First-principles data

We ran PET-OMAD-S (machine-learned potential) on TlZr2C MAX phase and found that its unit cell volume is 144.3 Å³ and its number of formula units Z is 2.

We ran r2SCAN on pyrochlore Ce2La2O7 and found that its unit cell volume is 1400 Å³ and its number of formula units Z is 8.

When PdCuBiTe3 [P2_12_12_1, #19] is calculated with r2SCAN+rVV10, the unit cell volume (24 atoms) is 644.6 Å³ and the volume per atom is 26.86 Å³.

When Ga6(BO3)5F3 [P63/m] is calculated with r2SCAN, the unit cell volume (58 atoms) is 562.0 Å³.

When Mo2Al3Nb4 [P-3m1, #164] is calculated with r2SCAN, the unit cell volume is 149.4 Å³ and the number of formula units Z is 1.

When VZnNaO4 [I-4, #82] is calculated with r2SCAN, the unit cell volume (14 atoms) is 212.9 Å³.

When ZnHg2Se3 [Cm, #8] is calculated with r2SCAN+D3(BJ), the unit cell volume is 320.6 Å³ and the number of formula units Z is 2.

When AlScYN3 [P3m1, #156] is calculated with PBEsol, the unit cell volume is 67.41 Å³ and the number of formula units Z is 1.

We ran r2SCAN+rVV10 on SnGe2Sb2Te6 [R3m, #160] and found that its unit cell volume (hexagonal axes, Z = 3) is 1012 Å³.

We ran r2SCAN on CoNdGe2 [Cmcm, #63] and found that its unit cell volume (16 atoms) is 294.6 Å³.

When C13H19ClO3 [P-1, #2] is calculated with r2SCAN+rVV10, the unit cell volume is 584.6 Å³ and the number of atoms in the cell is 72.

We ran HSE06 on Mg3BeAs2O [P4/mmm] and found that its unit cell volume (7 atoms) is 130.8 Å³ and its volume per atom is 18.68 Å³.